Computed values

Task: estimate the PBEsol-1/2 result for Cs3Ag3Bi2 [R-3m].
Answer: direct–fundamental bandgap difference ΔE_g (PBEsol-1/2) 0.20 eV